r2SCAN+U gives NiSc7Cl12 (space group R-3) (remark: the magnetic order is undecided) a net moment of 1.0 μB/formula unit.
DFT (PBEsol) predicts that FeRuSi (space group Pnma) has a total spin moment of 0.00 μB/formula unit.
DFT (r2SCAN) predicts that Zr4CN3 (space group Pm-3m) has a magnetic moment per formula unit of 0.00 μB.
r2SCAN+rVV10 gives PaS3 (space group Pm-3m) a magnetic moment of 0.00 μB/formula unit.
hybrid DFT (HSE06) predicts that NiCu5 (space group P-3m1) (remark: other calculations of this phase find no net moment) has a total magnetic moment per formula unit of 0.97 μB.
r2SCAN+U predicts that Ca8Fe5W3O24 (space group P-1) has a magnetic moment per formula unit of 14.0 μB.
DFT (PBEsol) predicts that Ti3Au5 (space group P4/mmm) has a magnetic moment of 0.00 μB/formula unit.
DFT (r2SCAN) predicts that La3Sn (space group Pm-3m) (remark: the magnetic order is undecided) has a total magnetic moment per formula unit of 0.82 μB.
DFT (PBEsol) predicts that FeAg12In3 (space group P4/mmm) (remark: another spin order may be lower) has a net magnetic moment of 2.89 μB per formula unit.
hybrid DFT (HSE06) predicts that RbScSnO4 (space group C2/m) has a magnetic moment of 0.00 μB per formula unit.
DFT (PBEsol) gives Eu2MnH6 (space group P-3m1) (remark: another spin order may be lower) a net magnetic moment per formula unit of 14.09 μB.
DFT (r2SCAN) gives WMnIr2 (space group I4/mmm) a net magnetic moment per formula unit of 0.00 μB.
rev-vdW-DF2 gives Cr3CoS4Br4 (space group Amm2) (remark: another spin order may be lower) a total spin moment of 9.0 μB per formula unit.
DFT (r2SCAN) predicts that BaCdInBi2 (space group R-3m) has a magnetic moment of 0.00 μB/formula unit.
DFT (PBEsol) gives Mn3Sn (space group P63/mmc) (remark: other calculations of this phase find no net moment) a total magnetic moment of 5.06 μB per formula unit.
DFT (PBEsol) predicts that VAlF5 (space group Immm) has a net moment per formula unit of 3.00 μB.
hybrid DFT (HSE06) gives Hf2IrRhCo2Ga2 (space group P-4m2) (remark: another spin order may be lower) a magnetic moment per formula unit of 2.00 μB.
DFT (PBEsol) predicts that Ru8CoRhNi6 (space group Cm) (remark: another spin order may be lower) has a net magnetic moment of 1.20 μB per formula unit.
DFT (PBEsol) gives Ti5VGa2 (space group P-4m2) a net moment of 0.00 μB/formula unit.
DFT (r2SCAN) gives Tl3Bi3Te2Se4 (space group P-3m1) a magnetic moment of 0.00 μB/formula unit.
r2SCAN+rVV10 predicts that LiVWS4 (space group Pmma) has a total magnetic moment of 0.00 μB per formula unit.
DFT (PBE) gives TaCo2Al (space group P4/mmm) a magnetic moment per formula unit of 1.77 μB.
r2SCAN+rVV10 predicts that CoGa3(NO2)4(NO3)16 (space group C2) has a net moment of 0.00 μB/formula unit.
revPBE predicts that NbZr2Mo3N6 (space group P3m1) (remark: doubtful; another spin order may be lower) has a net magnetic moment of 0.60 μB/formula unit.